{"formula": "rhombohedral MnCoF₄", "sg": "R3̄m", "xc": "r2SCAN+U", "net moment [μB/formula unit]": 2.00}